Calculated properties

GGA-PBEsol predicts that Al1 Ga3 P2 Sb2 [Cm, monoclinic] has a unit cell volume of 390.1 Å³ and a number of formula units Z of 2.
optB86b-vdW predicts that B1 Se2 Ta2 [P-3m1, trigonal] has a conventional cell volume of 89.60 Å³ and a number of formula units Z of 1.
PET-OMat-S (machine-learned potential) predicts that O5 Ta1 V1 [Cmcm, orthorhombic] has a conventional cell volume of 468.3 Å³ and a number of atoms in the cell of 28.
HSE predicts that LiRhPdZn [F-43m] has a volume of the conventional unit cell (Z = 4) of 211.3 Å³.
HSE gives Ag4 Cd1 Fe2 O8 Sn1 [C2/m, monoclinic] a unit cell volume of 438.4 Å³ and a number of formula units Z of 2.
EAM (force field) gives Ag3 Ti1 [P4/mmm, tetragonal] a conventional cell volume (Z = 1) of 69.57 Å³.
r²SCAN gives MgIr2ZnGa2 [P-3m1] a unit cell volume of 86.70 Å³, a number of atoms in the cell of 6 and a volume per atom of 14.45 Å³.
optB86b-vdW predicts that mitrofanovite Pt3Te4 [R-3m, rhombohedral] has a cell volume (hexagonal axes) of 500.0 Å³, a number of atoms in the cell of 21 and a volume per atom of 23.81 Å³.
PET-OMat-S (machine-learned potential) gives As4 K4 Ni1 Pd1 [C2/m, monoclinic] a cell volume V (20 atoms) of 566.0 Å³.
r²SCAN+rVV10 predicts that Pb2IBr5 [Pc] has a unit cell volume of 529.0 Å³ and a number of formula units Z of 2.
PET-OMAD-S (machine-learned potential) gives Ni8ZnSi2 [Immm] a volume of the conventional unit cell of 240.6 Å³, a number of formula units Z of 2 and a volume per atom of 10.94 Å³.
r²SCAN predicts that hafnium monosulfide (HfS) [I4_1md, tetragonal] has a volume of the unit cell (Z = 4) of 136.8 Å³.
MACE-MPA-0 (machine-learned potential) gives Fe1 H6 Sr2 [Fm-3m, cubic] a cell volume V (36 atoms) of 408.3 Å³ and a volume per atom of 11.34 Å³.
r²SCAN gives Ti2Ni2GeSb [I-42d] a cell volume of 384.2 Å³ and a number of formula units Z of 4.
GGA-PBEsol predicts that L21 ScNi2Al has a volume of the conventional unit cell (16 atoms) of 214.4 Å³ and a volume per atom of 13.40 Å³.
RPBE predicts that beta-lithium arsenate has a volume of the unit cell (Z = 2) of 186.3 Å³.
GGA-PBEsol gives antiperovskite Sc3BIn a unit-cell volume of 99.78 Å³ and a number of atoms in the cell of 5.
GGA-PBEsol predicts that NbZr2O6 [I4/mmm] has a unit-cell volume of 190.4 Å³ and a number of atoms in the cell of 18.
r²SCAN+rVV10 gives Al1 Bi1 Na1 Sb3 [Pnma, orthorhombic] a unit cell volume (24 atoms) of 742.1 Å³ and a volume per atom of 30.92 Å³.
r²SCAN gives LaPd3Ga2 [P6/mmm] a unit cell volume (6 atoms) of 109.7 Å³.
PBE+U predicts that Cr1 Mn2 Na1 O6 [C2/c, monoclinic] has a cell volume V (Z = 4) of 513.6 Å³.
TM gives Cd1 Ga3 [P4/mmm, tetragonal] a unit-cell volume (4 atoms) of 73.44 Å³.
DFT-LDA gives dhcp iron (remark: doubtful) a unit-cell volume of 38.45 Å³, a number of atoms in the cell of 4 and a volume per atom of 9.614 Å³.
r²SCAN+rVV10 predicts that Ba2 S4 Se1 V1 [P-1, triclinic] has a volume of the conventional unit cell (Z = 2) of 442.2 Å³.
r²SCAN gives fluorite cadmium fluoride a volume of the unit cell of 156.4 Å³, a number of atoms in the cell of 12 and a volume per atom of 13.03 Å³.
HSE gives As2 Mo1 Zn1 [R3m, rhombohedral] a volume of the conventional unit cell (hexagonal axes) of 218.3 Å³ and a number of formula units Z of 3.
HSE06+D3(BJ) predicts that KSbI4 [C2/m] has a unit cell volume of 481.7 Å³ and a number of atoms in the cell of 12.
r²SCAN predicts that Ga1 Ge2 Mn2 Zn1 [P4mm, tetragonal] has a cell volume V of 95.88 Å³ and a number of formula units Z of 1.
r²SCAN predicts that In7 La4 Li2 Mg1 Pt2 [P1, triclinic] has a unit cell volume (Z = 1) of 386.7 Å³ and a volume per atom of 24.17 Å³.
r²SCAN gives Cr2 Hf1 N4 V1 [R3m, rhombohedral] a cell volume V (hexagonal axes, 24 atoms) of 234.7 Å³.
r²SCAN gives B6 Cd1 O18 Sr6 Zr1 [R-3, rhombohedral] a volume of the conventional unit cell (hexagonal axes) of 1211 Å³ and a number of formula units Z of 3.
r²SCAN predicts that Co1 Pt1 Si1 [F-43m, cubic] has a unit cell volume of 163.2 Å³ and a number of atoms in the cell of 12.